Computed values

Task: estimate the DFT-r2SCAN result for rhombohedral SrZrN2(10-14) surface [R-3m, rhombohedral].
Answer: surface ionization energy 3.0 eV

Q: What does DFT-PBEsol give for BaCF [C2/m]?
A: The volume is 21 Å³/atom.